{"compound": "Ba2BiNbO6", "space_group": "C2/m", "system": "(10-1) slab", "method": "r²SCAN+rVV10", "surface energy [J/m2]": 0.78}